Crystal & Space group & System & Theory & Result & measured \\
\hline
Dy$_2$Ga$_5$Ge$_7$ & P1, #1 & - & DFT (r2SCAN) & density 6.33 g cm⁻³; formation energy with respect to competing phases 92 meV per atom; density of states at the Fermi level 0.25 per eV per atom & - \\
2H-S$_2$W & P6$_3$/mmc, #194 & freestanding sheet, 2 layers & rev-vdW-DF2 & cleaving energy 0.38 J m⁻² & - \\
Nb$_2$NiO$_9$Sr$_3$ & P-3m1, #164 & - & r2SCAN+U & total magnetic moment per atom 0.00 μ_B/atom & - \\
CsCu$_2$S$_2$ & P4/mbm, #127 & - & r2SCAN+rVV10 & mean atomic volume 26.7 Å³/atom & - \\
Cs$_2$O$_9$Os$_2$ & R-3m, #166 & - & DFT (r2SCAN) & density 4.46 g cm⁻³; formation energy with respect to competing phases 89 meV per atom; E$_{coh}$ 4.56 eV/atom & - \\
AsGa & - & at 4 GPa & DFT-PBEsol & ν$_H$ 0.283; longitudinal sound velocity v$_l$ (polycrystalline) 5.149 km s⁻¹; isotropic aggregate V$_S$ 2.834 km s⁻¹; Debye temperature Θ$_D$ from the average sound velocity 337.8 K & AsGa (F-43m) at ambient pressure: Poisson's ratio 0.24, longitudinal speed of sound 5.12 km/s, transverse speed of sound 3.35 km/s (300 K); AsGa (zincblende, F-43m) at ambient pressure: Debye temperature 344 K (300 K) \\
H$_6$MgNaPt & F-43m, #216 & - & DFT (r2SCAN) & density 5.22 g cm⁻³; formation energy with respect to competing phases 135 meV per atom; E$_{coh}$ 2.73 eV/atom; density of states at the Fermi level 0.19 per eV per atom & - \\
CsGeBr3 & Amm2 & - & DFT (r2SCAN) & density 4.12 g cm⁻³; formation energy with respect to competing phases 6 meV per atom; E$_{coh}$ 2.95 eV/atom & - \\
cubic BaCl$_2$ & Fm-3m, #225 & - & r2SCAN+rVV10 & calculated VBM–CBM gap 5.98 eV & - \\
AsSi$_2$TeZr$_2$ & P4/nmm, #129 & - & r2SCAN+rVV10 & mean atomic volume 20.2 Å³/atom & - \\
MnPdCl6 & R-3 & - & PBE+U & maximum magnetic moment on an individual atom 4.47 Bohr magnetons; magnetic polarization J 0.00 T; energy change from FM to the most stable non-FM ordering -9 meV per magnetic atom & - \\
Fe$_2$O$_3$ & C2/c, #15 & - & DFT-PBE & maximum magnetic moment on an individual atom 3.11 Bohr magnetons; magnetic polarization J 0.00 T; energy change from FM to the most stable non-FM ordering -670 meV per magnetic atom & Fe2O3 (α, corundum, R-3c): ordered moment 5 μB (for Fe, approximate, neutron diffraction); Fe2O3 (γ, cubic spinel structure, Fd-3m): saturation magnetisation 0.503 T (powder) \\